DFT results

C12H14MgN4O10 (P-1, #2) was studied in r²SCAN+rVV10 shifted to the HSE06 gap, where its optical absorption edge at 1 μm⁻¹ (direct transitions only) equals 4.91 eV, its theoretical energy difference ΔE (absorption onset minus band gap) equals 0.21 eV, its optical absorption edge at 10 μm⁻¹ (direct transitions only) equals 4.98 eV, its coefficient of direct absorption for 589 nm light equals 0.00 per μm and its ideal solar cell efficiency for a 0.5 μm thick absorber with direct absorption only equals 0.0 %.